Simulation summary

r2SCAN+rVV10 predicts that a-(Ta2O5)0.417(Bi2O3)0.25(TiO2)0.333 (remark: a learned potential made the glass) has a density of 7.53 g/cm³. r2SCAN+rVV10 gives ZrGa2F6 (P-3m1) a density of 3.47 g/cm³, an energy above competing phases of 179 meV/atom and a cohesive energy of 4.89 eV/atom. DFT-r2SCAN gives Pt2Ni4Co3 (C2/m) a density of 12.5 g/cm³. DFT-r2SCAN predicts that PdNiCa (Imma) has a density of 6.725 g/cm³, a mean distance to the nearest neighbour of 2.712 Å, a lattice constant a of 5.055 Å, a lattice constant b of 5.458 Å, a lattice constant c of 7.346 Å and a mean distance from the Pd site to its 12 nearest neighbours of 2.845 Å. r2SCAN+rVV10 predicts that a-(SiO2)0.744(La2O3)0.111(ZrO2)0.144 (remark: a learned potential made the glass) has a density of 3.61 g/cm³. DFT-PBEsol predicts that Cu4YCd (F-43m) has a density of 8.415 g/cm³, a mean distance to the nearest neighbour of 2.647 Å, a lattice constant a of 7.111 Å and a mean distance from the Cd site to its 16 nearest neighbours of 2.979 Å. r2SCAN+U gives CoSr2GeO6 (I4/mmm) a density of 5.86 g/cm³, an energy above competing phases of 115 meV/atom and a states at Fermi level of 0.25 per eV per atom. r2SCAN+rVV10 predicts that amorphous Ga27Ge5Te47Se21 (remark: a learned potential made the glass) has a density of 5.16 g/cm³. DFT-PBEsol predicts that NiLiNaCsO2 (I-4m2) has a density of 4.405 g/cm³, a mean distance to the nearest neighbour of 2.168 Å, a lattice constant a of 4.446 Å, a lattice constant c of 9.671 Å and a mean distance from the Cs site to its 22 nearest neighbours of 3.356 Å. DFT-r2SCAN gives SnNi2LaGe (P4/nmm) a density of 8.01 g/cm³. DFT-r2SCAN predicts that Ga5Ge3 (P-1) has a density of 5.64 g/cm³, an energy above competing phases of 48 meV/atom, a cohesive energy of 3.18 eV/atom and a states at Fermi level of 0.16 per eV per atom. r2SCAN+rVV10 predicts that a-(ZnO)0.71(GeO2)0.15(WO3)0.14 (remark: a learned potential made the glass) has a density of 5.78 g/cm³. In the lab, TiHfO4 (Pbcn) shows a density of 7.21 g/cm³. DFT-r2SCAN predicts that TiHfO4 (Pca2_1) has a density of 7.19 g/cm³, an energy above competing phases of 51 meV/atom and a cohesive energy of 7.25 eV/atom. r2SCAN+rVV10 gives Sn2SSe (Pmn21) a density of 5.577 g/cm³, a mean distance to the nearest neighbour of 2.690 Å, a lattice constant a of 4.040 Å, a lattice constant b of 11.35 Å, a lattice constant c of 4.525 Å and a mean distance from the Sn site to its 3 nearest neighbours of 2.706 Å. r2SCAN+rVV10 gives a-Ge49Te51 (at.%) (remark: a learned potential made the glass) a density of 5.52 g/cm³. r2SCAN+rVV10 gives Ga2PtCoTe6 (P2_1/m) a density of 7.22 g/cm³, an energy above competing phases of 37 meV/atom, a cohesive energy of 3.54 eV/atom and a states at Fermi level of 0.22 per eV per atom.